## boron phosphide (space group P63/mmc, #194)
GFN1-xTB (tight binding) results
conventional cell volume (4 atoms): 62.94 Å³

## Mg2SiSe4 (space group P-3m1)
SOGGA results
unit cell volume: 318.8 Å³
number of formula units Z: 2
volume per atom: 22.77 Å³

## CoGaSn (space group F-43m)
rev-vdW-DF2 results
unit cell volume (12 atoms): 205.7 Å³
volume per atom: 17.14 Å³

## Na2MgZrSe4 (space group P2/m, #10)
HSE06 results
cell volume: 184.4 Å³
number of formula units Z: 1

## Cd2SSe (space group R3m, #160)
PET-OMat-S (machine-learned potential) results
unit cell volume (hexagonal axes): 335.7 Å³
number of formula units Z: 3

## C6H18N2O10Te2V2 (space group P21/c, #14)
r²SCAN+U+rVV10 results
volume of the unit cell (80 atoms): 745.6 Å³

## Y2MnOs3 (space group P63/mmc, #194)
r²SCAN results
unit-cell volume: 214.6 Å³
number of formula units Z: 2

## W3MoGeSi7 (space group Pmm2)
PET-MAD-S 1.6 (machine-learned potential) results
volume of the unit cell (12 atoms): 162.4 Å³

## Fe4IrCoGe2 (space group P-4m2, #115)
r²SCAN results
volume of the unit cell: 97.63 Å³
number of atoms in the cell: 8

## Cd4TlBiAs4 (space group P2/m, #10)
r²SCAN results
unit-cell volume (Z = 1): 256.5 Å³

## ScAsS3 (space group Cmc21, #36)
rev-vdW-DF2 results
cell volume: 428.8 Å³
number of atoms in the cell: 20

## TaRh2Pt (space group P4/mmm, #123)
r²SCAN results
cell volume: 59.12 Å³
number of atoms in the cell: 4
volume per atom: 14.78 Å³